Computed values

1. CrRhPt2 (I4/mmm): r²SCAN E_above_hull 47 meV per atom, cohesive energy 5.33 eV atom⁻¹, D(EF) 1.07 per eV per atom, γ_bare 10.12 mJ/(mol K²), calculated density 15.7 g cm⁻³, heat of formation with spin-orbit effects included -0.261 eV atom⁻¹
2. CdIn4Br6 (P4/mnc): r²SCAN+rVV10 lattice vibrational entropy at 50 K 155 J/(mol K), lattice vibrational entropy at 100 K 309 J/(mol K), lattice vibrational entropy at 200 K 488 J/(mol K), lattice vibrational entropy at 298 K 596 J/(mol K), lattice vibrational entropy at 600 K 786 J/(mol K), lattice vibrational entropy at 1000 K 926 J/(mol K)